Computed values

ordered Ba0.5Sr0.5ZrO3 [Cmmm], electrons as charge carriers / HSE06 + spin-orbit coupling / thermopower S with 1e+18 carriers/cm³ at 300 K -459 μV K⁻¹ / thermopower S with 1e+19 carriers/cm³ at 300 K -268 μV K⁻¹ / thermopower S with 1e+20 carriers/cm³ at 300 K -120 μV K⁻¹ / thermopower S with 1e+21 carriers/cm³ at 300 K -42 μV K⁻¹